Calculated properties

## YPt3In [P-31c]
r²SCAN results
unit cell volume (20 atoms): 373.8 Å³

## TaNb2SiC4 [P3m1]
GGA-PBEsol results
unit-cell volume: 104.0 Å³
number of atoms in the cell: 8
volume per atom: 13.00 Å³

## cubic Sb1 Zn1 Zr6 [Fm-3m]
r2SCAN+rVV10 results
volume of the conventional unit cell (Z = 4): 673.0 Å³

## orthorhombic Bi1 Cd1 Na1 O4 [Imma]
r²SCAN results
cell volume: 422.8 Å³
number of atoms in the cell: 28

## La2BeSi3O10 [P32]
r²SCAN results
unit cell volume (48 atoms): 590.9 Å³
volume per atom: 12.31 Å³

## orthorhombic Co2 Si6 W1 [C222]
r²SCAN results
volume of the unit cell: 222.2 Å³
number of atoms in the cell: 18
volume per atom: 12.34 Å³

## Zn3ScGaO6 [R3m]
GGA-PBE results
conventional cell volume (hexagonal axes): 404.8 Å³
number of atoms in the cell: 33
volume per atom: 12.27 Å³

## tetragonal Cd4 S2 Se1 Te1 [I-42m]
Stillinger-Weber (force field) results
volume of the unit cell: 442.7 Å³
number of atoms in the cell: 16

## tetragonal Ir2 Mg2 Ti1 Zn2 Zr1 [P-4m2]
r2SCAN+SOC results
unit cell volume: 127.7 Å³
number of atoms in the cell: 8

## orthorhombic I2 N1 O1 Zr2 [Pmm2]
rev-vdW-DF2 results
unit cell volume: 145.4 Å³
number of formula units Z: 1

## orthorhombic Cs1 F6 Mn2 [Pmmm]
r2SCAN+U results
volume of the conventional unit cell: 141.1 Å³
number of atoms in the cell: 9

## rhombohedral Ca1 O6 Y2 Zr1 [R3]
GGA-PBEsol results
unit cell volume (hexagonal axes, Z = 3): 415.0 Å³

## B1 sodium iodide
LDA results
unit cell volume (Z = 4): 245.0 Å³

## Fe4Ag [Fmmm]
r²SCAN results
conventional cell volume: 261.2 Å³
number of formula units Z: 4

## orthorhombic Cu3 Sb1 Se4 [Fmm2]
GGA-PBEsol results
cell volume: 711.9 Å³
number of atoms in the cell: 32
volume per atom: 22.25 Å³

## NbPo3 [Cmcm]
r2SCAN+rVV10 results
unit-cell volume: 470.6 Å³
number of formula units Z: 4